First-principles data

Compound & Space group & Case & Functional & Remark & Result & expt. \\
\hline
PdZr$_2$Ge$_2$ & C2/m & - & r²SCAN & - & bulk modulus 149 GPa & - \\
Ba$_3$Sb$_2$O$_8$ & R-3m & - & r²SCAN & - & nearest neighbours (Sb–O) 1.87 Å; nearest neighbours (Ba–O) 2.54 Å & - \\
Pt$_2$Si contact to Si(110) & - & - & r²SCAN with HSE06 band edges & this method failed its lab check & electron barrier 0.72 eV; hole barrier 0.40 eV & Pt2Si on Si: Schottky barrier for electrons 0.78 eV (n-type Si) \\
Mg$_2$Sr$_3$As$_4$ & C2/m & - & HSE & - & calculated band gap 0.07 eV & - \\
Sn$_2$In$_3$IrScY$_2$ & Amm2 & - & SevenNet-0 (machine-learned potential) & doubtful: it relaxed to a cell whose proportions differ from the given one's by over 8% & bulk modulus 59 GPa & - \\
C$_5$H$_9$NO$_2$ & P2$_1$2$_1$2$_1$ & - & r²SCAN+rVV10 & - & distance to the next valence band 0.00 eV & - \\
BiGa$_2$Mg$_5$ & I4/mcm & - & r²SCAN & - & resistivity times mean free path along worst axis 23.5 ×10⁻¹⁶ Ω m² & - \\
Ca3Zn2In4 & C2/m & - & r²SCAN & - & field gradient Vzz (Zn) 9.30 ×10²¹ V/m²; field gradient's asymmetry (Zn) 0.09; quadrupole coupling size (Zn) 27.4 MHz; highest NQR line (Zn) 8.21 MHz & - \\
Mn3Si & I-4 & (110) surface & r²SCAN & - & surface energy 1.38 J/m² & - \\
Al$_2$GaZn$_2$ & C2/m & - & r²SCAN & - & electrons per atom (filled shells, Zn 3d) 9.9; band centre from the Fermi level (filled shells, Zn 3d) -7.95 eV; electrons per atom (filled shells, Ga 4s) 1.3; band centre from the Fermi level (filled shells, Ga 4s) -6.14 eV; electrons per atom (filled shells, Ga 4p) 2.5; band centre from the Fermi level (filled shells, Ga 4p) -4.02 eV & - \\
ordered PdSn$_{0.5}$Ge$_{0.5}$ & P2$_1$/c & - & r²SCAN & - & shear modulus 38.0 GPa; Young's modulus 103 GPa; Poisson ratio 0.36; density 9.43 g/cm³; hydrostatic bulk modulus 120 GPa; universal anisotropy index 2.4 & - \\
ScYCs$_2$S$_4$ & P-3m1 & - & r²SCAN & - & electron effective mass 0.62 electron masses & - \\